DFT results

Crystal, Space group, Case, Theory, Remark, Result
GaAs, P42/mnm, electrons, r2SCAN + spin-orbit coupling, "The undoped crystal's own electrons and holes change the coefficient by 10 μV/K or more up to 10¹⁸ per cm³ at 900 K, and the second set's often at heavier doping and lower temperature too. Those values hang on the gap, and on giving electrons and holes the same relaxation time. r2SCAN usually makes a gap too narrow. HSE06 gives these bands a gap of 1.24 eV", S at carrier concentration 1e+18 cm⁻³ and T = 300 K -372 μV K⁻¹; S at carrier concentration 1e+19 cm⁻³ and T = 300 K -185 μV K⁻¹; S at carrier concentration 1e+20 cm⁻³ and T = 300 K -59 μV K⁻¹
AlPSi, No. 156, p-type carriers, r2SCAN + spin-orbit coupling, -, S at carrier concentration 1e+18 cm⁻³ and T = 300 K 519 μV K⁻¹; S at carrier concentration 1e+19 cm⁻³ and T = 300 K 325 μV K⁻¹; S at carrier concentration 1e+20 cm⁻³ and T = 300 K 150 μV K⁻¹; S at carrier concentration 1e+21 cm⁻³ and T = 300 K 45 μV K⁻¹
Ca2P2Zn, No. 36, n-type carriers, r2SCAN + spin-orbit coupling, -, S at carrier concentration 1e+18 cm⁻³ and T = 300 K -417 μV K⁻¹; S at carrier concentration 1e+19 cm⁻³ and T = 300 K -225 μV K⁻¹; S at carrier concentration 1e+20 cm⁻³ and T = 300 K -76 μV K⁻¹; S at carrier concentration 1e+21 cm⁻³ and T = 300 K -43 μV K⁻¹
BiRuSe, No. 14, p-type carriers, r2SCAN + spin-orbit coupling, "The undoped crystal's own electrons and holes change the coefficient by 10 μV/K or more up to 10¹⁹ per cm³ at 600 K and up to 10²⁰ at 900 K, and the second set's often at heavier doping and lower temperature too. Those values, of which some even have their sign reversed, hang on the gap, and on giving electrons and holes the same relaxation time. r2SCAN usually makes a gap too narrow. HSE06 gives these bands a gap of 0.80 eV", S at carrier concentration 1e+18 cm⁻³ and T = 300 K 572 μV K⁻¹; S at carrier concentration 1e+19 cm⁻³ and T = 300 K 376 μV K⁻¹; S at carrier concentration 1e+20 cm⁻³ and T = 300 K 195 μV K⁻¹; S at carrier concentration 1e+21 cm⁻³ and T = 300 K 83 μV K⁻¹
Cu2SSe2Sn, No. 36, n-type carriers, r2SCAN + spin-orbit coupling, "The undoped crystal's own electrons and holes change the coefficient by 10 μV/K or more up to 10¹⁸ per cm³ at 300 K, up to 10¹⁹ at 600 K and up to 10²⁰ at 900 K, and the second set's often at heavier doping and lower temperature too. Those values hang on the gap, and on giving electrons and holes the same relaxation time. r2SCAN usually makes a gap too narrow. HSE06 gives these bands a gap of 0.43 eV", S at carrier concentration 1e+18 cm⁻³ and T = 300 K -87 μV K⁻¹; S at carrier concentration 1e+19 cm⁻³ and T = 300 K -74 μV K⁻¹; S at carrier concentration 1e+20 cm⁻³ and T = 300 K -76 μV K⁻¹; S at carrier concentration 1e+21 cm⁻³ and T = 300 K -45 μV K⁻¹
Ca2Zr7O16, R-3, electrons, r2SCAN + spin-orbit coupling, -, S at carrier concentration 1e+18 cm⁻³ and T = 300 K -730 μV K⁻¹; S at carrier concentration 1e+19 cm⁻³ and T = 300 K -531 μV K⁻¹; S at carrier concentration 1e+20 cm⁻³ and T = 300 K -332 μV K⁻¹; S at carrier concentration 1e+21 cm⁻³ and T = 300 K -130 μV K⁻¹
AuCuSe3Te, No. 11, p-type carriers, HSE06 + spin-orbit coupling, -, S at carrier concentration 1e+18 cm⁻³ and T = 300 K 424 μV K⁻¹; S at carrier concentration 1e+19 cm⁻³ and T = 300 K 232 μV K⁻¹; S at carrier concentration 1e+20 cm⁻³ and T = 300 K 84 μV K⁻¹
As2BaMg2O8, No. 148, n-type carriers, r2SCAN + spin-orbit coupling, -, S at carrier concentration 1e+18 cm⁻³ and T = 300 K -391 μV K⁻¹; S at carrier concentration 1e+19 cm⁻³ and T = 300 K -202 μV K⁻¹; S at carrier concentration 1e+20 cm⁻³ and T = 300 K -63 μV K⁻¹
Mg3TeO6 (magnesium orthotellurate), No. 148, n-type carriers, r2SCAN + spin-orbit coupling, -, S at carrier concentration 1e+18 cm⁻³ and T = 300 K -389 μV K⁻¹; S at carrier concentration 1e+19 cm⁻³ and T = 300 K -200 μV K⁻¹; S at carrier concentration 1e+20 cm⁻³ and T = 300 K -62 μV K⁻¹
PdSe2, C2/c, electrons, r2SCAN + spin-orbit coupling, "The undoped crystal's own electrons and holes change the coefficient by 10 μV/K or more up to 10¹⁹ per cm³ at 300 K, up to 10²⁰ at 600 K and up to 10²⁰ at 900 K, and the second set's often at heavier doping and lower temperature too. Those values hang on the gap, and on giving electrons and holes the same relaxation time. r2SCAN usually makes a gap too narrow. HSE06 gives these bands a gap of 0.71 eV", S at carrier concentration 1e+18 cm⁻³ and T = 300 K -224 μV K⁻¹; S at carrier concentration 1e+19 cm⁻³ and T = 300 K -284 μV K⁻¹; S at carrier concentration 1e+20 cm⁻³ and T = 300 K -128 μV K⁻¹; S at carrier concentration 1e+21 cm⁻³ and T = 300 K -35 μV K⁻¹
Ag2HgSnTe2S2, Fmm2, electrons, r2SCAN + spin-orbit coupling, "The undoped crystal's own electrons and holes change the coefficient by 10 μV/K or more up to 10¹⁸ per cm³ at 300 K, up to 10¹⁹ at 600 K and up to 10²⁰ at 900 K, and the second set's often at heavier doping and lower temperature too. Those values hang on the overlap, and on giving electrons and holes the same relaxation time. r2SCAN can close a real gap. HSE06 gives these bands a gap of 0.29 eV", S at carrier concentration 1e+18 cm⁻³ and T = 300 K -15 μV K⁻¹; S at carrier concentration 1e+19 cm⁻³ and T = 300 K -68 μV K⁻¹; S at carrier concentration 1e+20 cm⁻³ and T = 300 K -48 μV K⁻¹
α-zinc borate phosphate, -, n-type carriers, HSE06 + spin-orbit coupling, -, S at carrier concentration 1e+18 cm⁻³ and T = 300 K -390 μV K⁻¹; S at carrier concentration 1e+19 cm⁻³ and T = 300 K -201 μV K⁻¹; S at carrier concentration 1e+20 cm⁻³ and T = 300 K -62 μV K⁻¹